{"formula": "orthorhombic O7ReTb3", "sg": "Amm2, No. 38", "xc": "r2SCAN meta-GGA", "u_rms(Tb) along a at 298 K [angstrom]": 0.065, "u_rms(Tb) along b at 298 K [angstrom]": 0.065, "rms displacement of Tb along c at 298 K [angstrom]": 0.077, "u_rms(Re) along a at 298 K [angstrom]": 0.048, "u_rms(Re) along b at 298 K [angstrom]": 0.055, "rms displacement of Re along c at 298 K [angstrom]": 0.066}
{"formula": "lakargiite (CaO3Zr)", "case": "C replacing O (3-fold site), 1-in-24 replacement", "xc": "DFT (PBEsol)", "remark": "doubtful: two programs disagree under PBEsol", "maximum atom-resolved spin moment [μB]": 1.099}
{"formula": "Cr2AlC(0001) (P63/mmc) on a BaMg2P2(0001) (P-3m1) substrate", "xc": "r2SCAN+rVV10", "closest atomic contact across the interface [angstrom]": 2.46, "interfacial dipole energy [eV]": 2.08}
{"formula": "orthorhombic ordered Mg0.2Hg0.2Zn0.6Te", "sg": "Imm2, No. 44", "xc": "DFT (PBEsol)", "directional harmonic mean hole mass ⟨1/m_h*⟩⁻¹ [m₀]": 0.191}
{"formula": "monoclinic CrMn8Nb3", "sg": "Cm, No. 8", "xc": "r2SCAN meta-GGA", "4d-projected electron count per Nb site in the occupied bands": 4.4, "band center ε_4d − E_F of occupied Nb states [eV]": -1.98, "3d-projected electron count per Cr site in the occupied bands": 5.0, "band center ε_3d − E_F of occupied Cr states [eV]": -1.77, "3d-projected electron count per Mn site in the occupied bands": 5.7, "band center ε_3d − E_F of occupied Mn states [eV]": -2.82}
{"formula": "monoclinic BaF5Fe", "sg": "P21/c, No. 14", "xc": "r2SCAN+U", "u_rms(F) along a at 298 K [angstrom]": 0.126, "u_rms(F) along b at 298 K [angstrom]": 0.137, "rms displacement of F along c at 298 K [angstrom]": 0.120}
{"formula": "monoclinic Pt3S2Se3Te", "sg": "Cm, No. 8", "case": "-1.5% biaxial strain parallel to (010)", "xc": "DFT (PBEsol)", "mean atomic volume [A^3/atom]": 20}
{"formula": "Ti2Ir3Ru3", "sg": "P-3m1", "xc": "SCAN", "remark": "doubtful: it includes the strain energy of another functional's geometry", "formation energy per atom [eV atom⁻¹]": -0.5}
{"formula": "SrCo2GeAs", "sg": "I4mm", "xc": "r2SCAN meta-GGA", "d(log moment)/d(log volume)": 1.93, "bulk modulus [GPa]": 64.3}
{"formula": "C13H12Br2N2Zn", "sg": "P-1", "xc": "r2SCAN+rVV10", "electron DOS mass m_de [m₀]": 8.8, "electron effective density of states (Nc) at 300 K [cm⁻³]": 6.5e+20, "ΔE to next CB [eV]": 0.01, "effective mass (holes) [m₀]": 2.3, "valence-band density-of-states effective mass [m₀]": 3.0, "N_v at 300 K [cm⁻³]": 1.3e+20}
{"formula": "monoclinic ordered LiGaSe1.5Te0.5", "sg": "C2, No. 5", "xc": "r2SCAN meta-GGA", "electron effective mass [m₀]": 0.28}
{"formula": "orthorhombic As8CdGa6Ge", "sg": "Imm2, No. 44", "xc": "r2SCAN+rVV10", "calculated bandgap energy [eV]": 0.0}
{"formula": "orthorhombic Ga5InMg6", "sg": "Immm, No. 71", "xc": "r2SCAN meta-GGA", "unscreened plasma energy of the conduction electrons [eV]": 9.02, "lowest principal unscreened plasma frequency [eV]": 8.34, "lowest bulk plasmon energy [eV]": 12.85, "plasmonic quality factor −ε_1/ε_2 at 633 nm": 0.55, "absorptance averaged over the solar spectrum in the opaque limit [%]": 17, "visible light transmittance of a 10 nm film [%]": 17}
{"formula": "monoclinic MnO15P5", "sg": "P21/m, No. 11", "xc": "HSE06 hybrid DFT", "calculated E_g^dir [eV]": 2.19}
{"formula": "ZnIn2Sn", "sg": "P4/mmm", "xc": "r2SCAN meta-GGA", "average Bader charge of Zn [e]": -0.02, "average Bader charge of In [e]": 0.07, "average Bader charge of Sn [e]": -0.13}
{"formula": "tetragonal F4Sn", "sg": "I4/mmm, No. 139", "case": "Sb replacing Sn", "xc": "r2SCAN+rVV10 with HSE06 band edges", "(0/+) thermodynamic transition level above the valence band edge [eV]": 4.53, "(0/+) thermodynamic transition level below the conduction band edge [eV]": 1.14, "(-/0) thermodynamic transition level above the valence band edge [eV]": 4.84, "(-/0) thermodynamic transition level below the conduction band edge [eV]": 0.83}